DFT results

Formula, Space group, Theory, Number of electrons in occupied 3d states per Mn atom, Mean energy of the filled manganese 3d states measured from the Fermi level [eV], Number of electrons in occupied 6d states per Np atom, Number of electrons in occupied 5f states per Np atom, Mean energy of the filled neptunium 5f states measured from the Fermi level [eV], Number of electrons in occupied 4p states per Se atom
MnNpSe3, "Cmcm, No. 63", r2SCAN, 5.3, -3.38, 2.2, 4.0, -1.40, 4.6